At the r2SCAN meta-GGA level, HfTiO4 [P2/c] shows an isochoric specific heat at 298 K of 0.379 J/(g K).
At the r2SCAN+rVV10 level, monoclinic Rb$_3$Ce$_2$PuS$_6$ [No. 12] shows a distance to the next valence band of its spin of 0.00 eV and a distance to the valence top of the other spin of 2.13 eV.
According to r2SCAN meta-GGA, tetragonal Ba$_2$SrAg [No. 99] has a field gradient's asymmetry (Sr) of 0.00 and a field gradient's asymmetry (Ag) of 0.00.
According to r2SCAN+rVV10, the Mg(0001)–BN(110) (zinc blende structure) interface (remark: this method failed its lab check) has a work of separation of 0.76 J/m², a work of adhesion (at most twice the metal's surface energy) of 0.76 J/m² and a contact angle of 81 degrees.
At the r2SCAN meta-GGA level, monoclinic Cs$_2$AmO$_2$F$_4$ [No. 12] shows a net moment of 0.33 μB per atom.
According to r2SCAN+U, rhombohedral Fr$_2$LiMn$_3$F$_{12}$ [No. 148] has a magnetisation of 0.50 T.
According to r2SCAN meta-GGA, rhombohedral V$_7$Mo [No. 166] has a density of 6.89 g/cm³, an energy above competing phases of 16 meV/atom, a cohesive energy of 4.83 eV/atom and a states at Fermi level of 1.27 per eV per atom.
According to r2SCAN meta-GGA, W3Si4 [I4/mmm] has a mean Bader charge (W) of 0.12 e and a mean Bader charge (Si) of -0.09 e.
At the r2SCAN meta-GGA level, rhombohedral Na$_3$Rh(NO$_2$)$_6$ [No. 166] shows an isochoric specific heat at 298 K of 0.820 J/(g K).
At the r2SCAN meta-GGA level, tetragonal Zr$_4$Ag$_3$ [No. 139] shows a unscreened plasma energy of free electrons of 3.51 eV, a least unscreened plasma energy over polarisations of 2.78 eV, a lowest plasmon of 12.31 eV, a sunlight absorbed by an opaque piece of 41 %, a daylight through a 10 nm film of 18 % and a width of hyperbolic range of 0.00 eV.
According to r2SCAN meta-GGA, HfTi5C6 [C2/m] has a volume of 10.6 Å³ per atom.
According to SevenNet-l3i5 (machine-learned potential), rhombohedral TaSi$_3$C$_4$ [No. 160] has an energy of formation of -0.13 eV per atom.